DFT results

We ran DFT (r2SCAN) on cubic perovskite CsCaBr3 (#221) and found that its unit cell volume (5 atoms) is 186.4 Å³.
When CsMgAgSe2 (#67) is calculated with vdW-DF-cx, the unit cell volume (Z = 4) is 584.1 Å³.
When B5PAs3Sb (#160) is calculated with PET-OMat-S (machine-learned potential), the volume of the conventional unit cell (hexagonal axes, 30 atoms) is 432.1 Å³.
We ran DFT (r2SCAN) on SnSi3Ge4 (#6) and found that its volume of the unit cell is 184.8 Å³, its number of formula units Z is 1 and its volume per atom is 23.10 Å³.
We ran DFT (r2SCAN) on Ca2TiNbO6 (#11) and found that its unit cell volume (Z = 2) is 234.2 Å³.
When Ge5C (#119) is calculated with GFN1-xTB (tight binding), the volume of the conventional unit cell (12 atoms) is 242.6 Å³.
When Ba6Sr8Ni (R-3) is calculated with DFT (PBEsol), the unit cell volume (hexagonal axes) is 2322 Å³, the number of atoms in the cell is 45 and the volume per atom is 51.60 Å³.
When TlNbOBr4 (#5) is calculated with optB88-vdW, the cell volume (14 atoms) is 387.8 Å³.
When ScBC (#194) is calculated with DFT (r2SCAN), the cell volume V is 53.82 Å³, the number of atoms in the cell is 6 and the volume per atom is 8.970 Å³.
We ran DFT (r2SCAN) on Sr2ZnGeS5 (#61) and found that its unit cell volume is 1763 Å³ and its number of atoms in the cell is 72.
We ran DFT (PBEsol) on Nb2CrRu (#123) and found that its unit cell volume is 59.40 Å³, its number of atoms in the cell is 4 and its volume per atom is 14.85 Å³.
We ran DFT (r2SCAN) on cubic perovskite BaSnO3 and found that its unit-cell volume (Z = 1) is 70.73 Å³ and its volume per atom is 14.15 Å³.
When Na2GeO3 (#36) is calculated with DFT (LDA), the unit cell volume (24 atoms) is 318.2 Å³ and the volume per atom is 13.26 Å³.
We ran hybrid DFT (HSE06) on PdV2O6 (C2/c) and found that its cell volume is 511.6 Å³ and its number of atoms in the cell is 36.
We ran r²SCAN+U on RbFeF3 (#15) and found that its unit-cell volume (20 atoms) is 335.4 Å³.
When ZrAsSe (#12) is calculated with r²SCAN+rVV10, the cell volume V (Z = 4) is 243.1 Å³.
When Pb2Mo2O(P2O7)2 (#2) is calculated with r²SCAN+U, the unit-cell volume (Z = 1) is 366.2 Å³.
When 4H-Si (P63/mmc) is calculated with TPSS, the unit cell volume is 161.8 Å³ and the number of atoms in the cell is 8.
When La2Au4AgSn3 (#115) is calculated with DFT (r2SCAN), the volume of the conventional unit cell (10 atoms) is 238.6 Å³.
When Ru4RhNi (#156) is calculated with r²SCAN+rVV10, the cell volume (Z = 1) is 78.07 Å³ and the volume per atom is 13.01 Å³.
We ran hybrid DFT (HSE06) on In6GaP7 (#146) and found that its conventional cell volume (hexagonal axes) is 1041 Å³, its number of formula units Z is 3 and its volume per atom is 24.79 Å³.
We ran DFT (LDA) on hexagonal Ni2In (#194) and found that its cell volume is 78.82 Å³ and its number of atoms in the cell is 6.
We ran r²SCAN+rVV10 on VO2(OH) (#9) and found that its unit-cell volume (Z = 4) is 190.8 Å³.
We ran HSE12s on MgNi2AuN (#123) and found that its volume of the conventional unit cell is 60.71 Å³ and its number of atoms in the cell is 5.
When Hg3SSe2 (#156) is calculated with DFT (PBEsol), the unit cell volume (Z = 2) is 333.8 Å³.
When HgBiO2 (P63/mmc) is calculated with MACE-MPA-0 (machine-learned potential), the conventional cell volume is 159.1 Å³ and the number of formula units Z is 2.
We ran DFT (PBEsol) on NaPCO (R3m) and found that its cell volume V (hexagonal axes) is 255.9 Å³, its number of formula units Z is 3 and its volume per atom is 21.33 Å³.
When AuAlSi (F-43m) is calculated with DFT (r2SCAN), the unit cell volume (12 atoms) is 212.3 Å³.
We ran DFT (LDA) on GaN (R-3m) and found that its unit cell volume (hexagonal axes) is 138.5 Å³ and its number of atoms in the cell is 12.
When chalcopyrite CuAlS2 (I-42d) is calculated with vdW-DF3-opt1, the unit cell volume (Z = 4) is 290.9 Å³.
We ran DFT (PBEsol) on B3 BeSe and found that its volume of the unit cell (8 atoms) is 134.9 Å³.
We ran r²SCANh on HfZr7O8Se8 (#146) and found that its unit-cell volume (hexagonal axes) is 1188 Å³ and its number of atoms in the cell is 72.